Calculations on beta-indium monoselenide (space group P63/mmc, no. 194) (ε_[11-20] = -0.5%, uniaxial) with r2SCAN+D4 yield an elastic strain energy of 0.144 meV per atom and a uniaxial stress σ (positive in tension) of -0.309 GPa.
With SevenNet-l3i5 (machine-learned potential), we obtain for Ba3Au2Zn2As4 (space group P-3m1) a lowest ω_opt(Γ) (< 0 if imaginary) of 28.49 cm^-1.
With r2SCAN+rVV10, we obtain for HgIn2IBr (space group C2/m) an I-site V_zz of -26.8 ×10²¹ V/m², a η_Q(I) of 0.29, a magnitude of e²qQ/h at the I site of 446 MHz, a highest nuclear quadrupole resonance frequency of iodine of 132 MHz, a Br-site V_zz of -15.1 ×10²¹ V/m² and a η_Q(Br) of 0.89.
Calculations on CsKNb2O6 (space group R3m, no. 160) with DFT-PBEsol yield a V/N of 13.8 Å³ per atom.
Calculations on Ag2HgS4Si (space group I-42m, no. 121) with HSE06+SOC yield an intrinsic carrier density at 900 K of 4.7e+15 cm⁻³.
With DFT (r2SCAN), we obtain for Ca2NBr (space group R-3m) a valence-band hole effective mass within the ab plane of 4.4 m_e and a c-axis hole effective mass of 24 m_e.
Calculations on MoNb6Ti (space group Cmmm, no. 65) with DFT (r2SCAN) yield a mean net atomic charge of Ti from Bader analysis of 0.95 e, a mean net atomic charge of Nb from Bader analysis of -0.01 e and a mean net atomic charge of Mo from Bader analysis of -0.87 e.
With r2SCAN+rVV10, we obtain for CrMo2S2Se4 (space group Pc, no. 7) a minimum chromium–sulfur bond distance d_min of 2.36 Å and a minimum molybdenum–selenium bond distance d_min of 2.52 Å.
Calculations on Hg4MgSeTe4 (space group Imm2, no. 44) (4 GPa) with hybrid DFT (HSE06) yield a calculated band gap of 0.56 eV.
Calculations on Al2Au5Zn5 (space group R-3m, no. 166) with DFT (r2SCAN) yield a formation energy from the elements of -0.22 eV per atom.
Calculations on HfMoN3V (space group Imm2, no. 44) with DFT-PBEsol yield a ρ of 10.11 g/cm^3, an average nearest-neighbor distance ⟨d_NN⟩ of 2.094 Å, a unit-cell edge length a of 3.016 Å, a b-axis length of 4.297 Å, a length of lattice vector c of 9.314 Å and a ⟨d_NN⟩ (Mo site, 6-fold coordination) of 2.190 Å.
Calculations on Y(0001) on YB2(10−11) (aluminium diboride structure) with r2SCAN+rVV10 yield a work of separation of 2.60 J m⁻², a work of adhesion W_ad (at most 2γ_metal) of 2.42 J m⁻², an equilibrium wetting angle θ_eq of 0 ° and a vertical distance across the interface of 2.25 Å.
With hybrid DFT (HSE06), we obtain for O4RuTl (space group P21/c, no. 14) a formation energy from the elements of -0.74 eV per atom.
With hybrid DFT (HSE06), we obtain for Cu2Lu (space group Fd-3m, no. 227) (remark: doubtful: it includes the strain energy of another functional's geometry) a formation energy from the elements of -0.14 eV per atom.
With r2SCAN+rVV10, we obtain for At6Cs2KTh (space group P4/mmm, no. 123) a mean net atomic charge of Cs from Bader analysis of 0.87 e, a mean net atomic charge of K from Bader analysis of 0.77 e, a mean net atomic charge of Th from Bader analysis of 1.79 e and a mean net atomic charge of At from Bader analysis of -0.72 e.
Calculations on HfGa3/4H-SiC (000-1) with DFT (r2SCAN) yield a γ_int of 1.70 J m⁻².